At the r²SCAN level, Pt3LaSi (space group I4mm, no. 107) shows an intensity reflection coefficient at 450 nm of 46 %, an intensity reflection coefficient at 550 nm of 53 %, an intensity reflection coefficient at 633 nm of 50 % and an intensity reflection coefficient at 650 nm of 51 %. According to r²SCAN, ordered CoGa0.5Al0.5 (space group Fm-3m, no. 225) has an intensity reflection coefficient at 450 nm of 41 %, an intensity reflection coefficient at 550 nm of 52 %, an intensity reflection coefficient at 633 nm of 55 % and an intensity reflection coefficient at 650 nm of 55 %.